Simulation summary

formula & symmetry & case & functional & result \\
\hline
Ca$_{6}$As$_{3}$O$_{2}$ & I4/mmm, #139 & - & r2SCAN meta-GGA & interband ε2 (0.5 eV) 19; interband ε2 (0.75 eV) 7.6; interband ε2 (1 eV) 4.2; interband ε2 (1.25 eV) 1.9; interband ε2 (1.5 eV) 0.55; interband ε2 (2 eV) 0.12 \\
ordered MgSiAs$_{0.5}$P$_{1.5}$ & C2, #5 & free carriers (electrons) & HSE06 with spin–orbit coupling & Seebeck coefficient at 900 K (doping 1e+18 per cm³) -520 μV/K; Seebeck coefficient at 900 K (doping 1e+19 per cm³) -325 μV/K; Seebeck coefficient at 900 K (doping 1e+20 per cm³) -164 μV/K \\
Cu$_{2}$ZnSiS$_{4}$ (copper zinc silicon sulfide) & Pc, #7 & - & r2SCAN meta-GGA & rms displacement along one axis (Zn, 0 K) 4.7 pm; rms displacement along one axis (Zn, 300 K) 10.2 pm \\
Ca$_{2}$MgPt$_{3}$Si$_{4}$ & P-4m2, #115 & - & r2SCAN meta-GGA & states at the Fermi level 0.39 per eV per atom \\